DFT results

1. S1 Sn1 Te1 (P2_1/c): r²SCAN+rVV10 volume of the conventional unit cell (Z = 4) 391.8 Å³
2. Nb8CuNi3Ga12 (R-3m): r2SCAN volume of the unit cell (hexagonal axes, Z = 3) 1052 Å³, volume per atom 14.61 Å³